DFT (r2SCAN) run on olivine-type CaMgGeO4 finished: volume = 12.8 Å3/atom
DFT (PBEsol) run on Pb6Se5 (space group C2/m) finished: volume = 29.3 Å3/atom
DFT (r2SCAN) run on LiTlY2S4 (space group Cmcm, orthorhombic) finished: volume = 23.6 Å3/atom
r²SCAN+rVV10 run on Ba2InGa2As4 (space group C2/m, monoclinic) finished: volume = 26.2 Å3/atom
PET-OMAD-S (machine-learned potential) run on Li2Sn3GeTe6 (space group C2/m, monoclinic) finished: volume = 26.8 Å3/atom
r²SCAN+rVV10 run on KLiZrTe3 (space group P2_1/m, monoclinic) finished: volume = 31.3 Å3/atom
DFT (r2SCAN) run on La12TiPd12Sn11 (space group Amm2) finished: volume = 24.0 Å3/atom
DFT (r2SCAN) run on Sc6NiGa5 (space group Cmmm, orthorhombic) finished: volume = 18.2 Å3/atom
r²SCAN+U run on NiThF6 (space group Fm-3m) finished: volume = 19.0 Å3/atom
SevenNet-0 (machine-learned potential) run on Hf2Zr3N4 (space group P-3m1) finished: volume = 13.5 Å3/atom
PET-OMat-S (machine-learned potential) run on Ti2CoNi (space group I4/mmm, tetragonal) finished: volume = 13.4 Å3/atom
DFT (PBEsol) run on Co4ZnSi3 (space group R3, rhombohedral) finished: volume = 10.9 Å3/atom
HSE06+D3 run on LaHCl2 (space group R3m, rhombohedral) finished: volume = 23.2 Å3/atom
r²SCAN+U run on Mg2VO3 (space group C2/m, monoclinic) finished: volume = 9.6 Å3/atom
r²SCAN+rVV10 run on CsHg2Br4 (space group P-1, triclinic) finished: volume = 34.7 Å3/atom
DFT (r2SCAN) run on chalcopyrite ZnSiP2 (space group I-42d, tetragonal) finished: volume = 18.9 Å3/atom
DFT (r2SCAN) run on Ca6Rh2In (space group Immm, orthorhombic) finished: volume = 28.2 Å3/atom
r²SCAN+rVV10 run on Sc3Bi2Te (space group Fddd) finished: volume = 26.2 Å3/atom
DFT-LDA run on V2Mn (space group I4/mmm, tetragonal), -1.5% isotropic strain within the (110) plane finished: volume = 11.5 Å3/atom
DFT (r2SCAN) run on NiRh3Ge (space group Cmcm, orthorhombic) finished: volume = 13.1 Å3/atom
DFT (r2SCAN) run on BaAuAl2 (space group Cmcm, orthorhombic) finished: volume = 25.4 Å3/atom
DFT (PBEsol) run on ZrNbSi4C6 (space group Pmm2, orthorhombic) finished: volume = 11.8 Å3/atom
revTPSS run on hexagonal RhB finished: volume = 10.0 Å3/atom
hybrid DFT (HSE06) run on BaIn2Te4 (space group Cccm, orthorhombic) finished: volume = 38.8 Å3/atom